Simulation summary

## Sc5Mg2Rh2In (P4/mbm)
DFT (r2SCAN) results
electrons per atom (filled shells, In 5p): 2.9
band centre from the Fermi level (filled shells, In 5p): -1.97 eV

## C7H5F2NO (P21)
r2SCAN+rVV10 results
electrons per atom (filled shells, C 2p): 2.6
band centre from the valence band top (filled shells, C 2p): -5.09 eV
electrons per atom (filled shells, H 1s): 0.7
band centre from the valence band top (filled shells, H 1s): -6.16 eV
electrons per atom (filled shells, O 2p): 4.7
band centre from the valence band top (filled shells, O 2p): -3.19 eV

## CsLiPaS3 (Cmcm)
r2SCAN+rVV10 results
electrons per atom (filled shells, Cs 5p): 6.0
band centre from the valence band top (filled shells, Cs 5p): -9.31 eV
electrons per atom (filled shells, Pa 6d): 2.4
electrons per atom (filled shells, Pa 5f): 1.8
band centre from the valence band top (filled shells, Pa 5f): -1.27 eV
electrons per atom (filled shells, S 3p): 4.8

## MgNiGe2O6 (C2/c)
r2SCAN+U results
electrons per atom (filled shells, Ni 3d): 8.2
band centre from the valence band top (filled shells, Ni 3d): -2.14 eV
electrons per atom (filled shells, Ge 4s): 0.5
band centre from the valence band top (filled shells, Ge 4s): -7.69 eV
electrons per atom (filled shells, Ge 4p): 1.0
band centre from the valence band top (filled shells, Ge 4p): -4.56 eV